{"formula": "NiTeO3", "sg": "Pnma", "xc": "a study of an altermagnet's splitting in HSE06 (with r2SCAN's k-mesh correction)", "remark": "from a coarse k-mesh", "mean AM spin splitting at the HSE06 level [eV]": 0.033}
{"formula": "Cu2MnGeS4", "sg": "Pmn21", "xc": "a test of r2SCAN's magnetic order (no splitting calculated)", "mean AM spin splitting at the HSE06 level [eV]": 0.000}
{"formula": "Ba2Ni3O5", "sg": "I-4m2", "xc": "a study of an altermagnet's splitting in HSE06 (with r2SCAN's k-mesh correction)", "mean AM spin splitting at the HSE06 level [eV]": 0.040}
{"formula": "CaCuF4", "sg": "I4/mcm", "xc": "a test of r2SCAN's magnetic order (no splitting calculated)", "mean AM spin splitting at the HSE06 level [eV]": 0.000}
{"formula": "CdMn2O4", "sg": "I41/amd", "xc": "a study of an altermagnet's splitting in HSE06 (with r2SCAN's k-mesh correction)", "remark": "from a coarse k-mesh", "mean AM spin splitting at the HSE06 level [eV]": 0.087}
{"formula": "Sr2YRuO6", "sg": "P21/c", "xc": "a study of an altermagnet's splitting in HSE06 (with r2SCAN's k-mesh correction)", "mean AM spin splitting at the HSE06 level [eV]": 0.018}
{"formula": "LiMnVO4", "sg": "Cmcm", "xc": "a test of r2SCAN+U's magnetic order (no splitting calculated)", "mean AM spin splitting at the HSE06 level [eV]": 0.000}
{"formula": "Dy2CoTcO6", "sg": "P21/m", "xc": "a study of an altermagnet's splitting in HSE06 (with r2SCAN's k-mesh correction)", "remark": "from a coarse k-mesh", "mean AM spin splitting at the HSE06 level [eV]": 0.022}
{"formula": "Mn4CrSe5", "sg": "C2221", "xc": "a test of r2SCAN's magnetic order (no splitting calculated)", "mean AM spin splitting at the HSE06 level [eV]": 0.000}
{"formula": "CrO2", "sg": "P41212", "xc": "a test of r2SCAN+U's magnetic order (no splitting calculated)", "mean AM spin splitting at the HSE06 level [eV]": 0.000}